compound; symmetry; case; theory; electronic density of states near the Fermi level (within about 0.2 eV) [states/eV per atom]; Fermi velocity averaged over the Fermi surface [10⁵ m/s]
Au₂Nb; P6/mmm; external pressure of 4 GPa; r2SCAN meta-GGA; 0.282; 6.734